crystal & space group & system & method & wave-like tunneling fraction of the lattice thermal conductivity at 300 K from the Boltzmann transport equation in r2SCAN with the mass of one element altered [%] & four-phonon contribution to the total scattering rate of heat-carrying phonons at 300 K with one element's mass modified (BTE, r2SCAN) [%] & mean free path above which phonons carry half of the heat at 300 K (Boltzmann transport equation, r²SCAN, altered mass for one element) [nm] & a-axis lattice thermal conductivity κ$_{lat}$ at 300 K with mass substitution on one element (r2SCAN, phonon BTE) [W/(m·K)] & r2SCAN lattice thermal conductivity κ$_{lat}$ in the b direction at 300 K from the Boltzmann transport equation with one element's mass altered [W/(m·K)] & κ$_{L}$ along c at 300 K (r2SCAN BTE, mass of one atomic species changed) [W/(m·K)] \\
\hline
AlTaO4 & Pbcn & temperature: 300, mass of: Ta, mass: 27.0 & Boltzmann equation in r2SCAN, with Ta's mass set to 27 & 6.78 & 3.2 & 33.5 & 16.66 & 12.77 & 19.28 \\
AgIn3P2Te2 & P-4m2 & temperature: 300, mass of: Te, mass: 32.1 & Boltzmann equation in r2SCAN, with Te's mass set to 32.1 & 2.32 & 28.7 & 28.7 & 4.45 & 4.45 & 2.11 \\